Simulation summary

AMSET without the carriers' screening of phonons (r2SCAN's bands fitted to HSE06's, with spin-orbit coupling) predicts that trigonal RbCu3Se2 (rubidium copper selenide) in P-3m1 has an AMSET-calculated electron mobility μe at 600 K of 13 cm²/(V s), a maximum n-type power factor at 600 K (AMSET) of 12.9 μW/(cm K²), an AMSET thermopower at n = 10¹⁹ cm⁻³ and T = 600 K of -376 uV/K, a ZT at optimal n-type doping (T = 600 K, assumed κL) of 0.35, an AMSET electron mobility along the second-best axis at 600 K of 17 cm²/(V s) and a 1/τ_POP (electrons, pure crystal, 600 K) of 232.7 per ps. AMSET without the carriers' screening of phonons (r2SCAN's bands fitted to HSE06's, with spin-orbit coupling) gives orthorhombic Na2AuAs (sodium gold arsenide) in Cmcm (temperature: 600, bands: hse06, carriers: electrons, doping: 19) an AMSET-calculated electron mobility μe at 600 K of 109 cm²/(V s), an AMSET electron mobility along the second-best axis at 600 K of 40 cm²/(V s), a relative contribution of polar optical phonons to electron scattering in the pure crystal at 600 K of 97 %, a 1/τ_POP (electrons, pure crystal, 600 K) of 76.1 per ps, an electron mobility at n = 10¹⁹ cm⁻³ and 600 K (AMSET) of 96 cm²/(V s) and a σ (AMSET, ne = 10¹⁹ cm⁻³, T = 600 K) of 154 S/cm. AMSET without the carriers' screening of phonons (r2SCAN's bands fitted to HSE06's, with spin-orbit coupling) predicts that orthorhombic KCu2NbSe4 (potassium copper niobium selenide) in Ama2 has an AMSET-calculated electron mobility μe at 600 K of 1 cm²/(V s), a maximum n-type power factor at 600 K (AMSET) of 2.7 μW/(cm K²), an AMSET thermopower at n = 10¹⁹ cm⁻³ and T = 600 K of -533 uV/K, a ZT at optimal n-type doping (T = 600 K, assumed κL) of 0.15, an AMSET electron mobility along the second-best axis at 600 K of 1 cm²/(V s) and a 1/τ_POP (electrons, pure crystal, 600 K) of 771.5 per ps.